{"formula": "stannite Cu2CdSnTe4(101) on hexagonal GaN(11-20)", "xc": "r2SCAN+rVV10 with HSE06 band edges", "valence band offset of Cu2CdSnTe4 with respect to GaN [eV]": 1.89, "conduction band offset of Cu2CdSnTe4 with respect to GaN [eV]": -0.795}
{"formula": "P63/mmc LiNbO2(0001) on P63/mmc MoSe2(0001)", "xc": "r2SCAN+rVV10 with HSE06 band edges", "valence band offset of LiNbO2 with respect to MoSe2 [eV]": 1.00, "conduction band offset of LiNbO2 with respect to MoSe2 [eV]": 1.96}
{"formula": "cubic GaAs(110) on orthorhombic ScAlN2(010) [wurtzite (10-10)], lattice match 2", "xc": "r2SCAN+rVV10 with HSE06 band edges", "valence band offset of GaAs with respect to ScAlN2 [eV]": 2.10, "conduction band offset of GaAs with respect to ScAlN2 [eV]": -0.799}